Calculated properties

At the r2SCAN meta-GGA level, HfZr2Fe3 (P4/mmm, No. 123) shows an elastic constant C11 of 268 GPa, an elastic constant C12 of 73.0 GPa, an elastic constant C13 of 62.9 GPa, an elastic constant C33 of 270 GPa, an elastic constant C44 of 46.0 GPa and an elastic constant C66 of 54.1 GPa.

According to r2SCAN+U, monoclinic Ce2Si2O7 has an elastic constant C44 of 50.4 GPa, an elastic constant C55 of 41.6 GPa, an elastic constant C66 of 15.9 GPa, an elastic constant C15 of -19.5 GPa, an elastic constant C25 of -3.0 GPa and an elastic constant C35 of -20.7 GPa.